Calculated properties

Ba₂Cu₃LuO₆ (P4/mmm) | GGA-PBEsol | cell volume V (12 atoms): 170.9 Å³
Mg₃Y₄ (I4/mmm) | r²SCAN | cell volume (Z = 2): 406.1 Å³